Mg5CdTe6 (space group Pm) | PBEsol+D3(BJ) | energy relative to the composition-weighted average of MgTe and CdTe in their R3m forms 1.126 meV atom⁻¹